Ag5TeSe2 in I4/mmm, No. 139 by r2SCAN+rVV10 -> formation energy from the elements -0.03 eV per atom
La5Pt4AuAl15 in I4mm, No. 107 by DFT (r2SCAN) -> stiffness coefficient c11 159 GPa, stiffness coefficient c12 48.7 GPa, stiffness coefficient c13 73.8 GPa, stiffness coefficient c33 161 GPa, stiffness coefficient c44 53.2 GPa, stiffness coefficient c66 48.9 GPa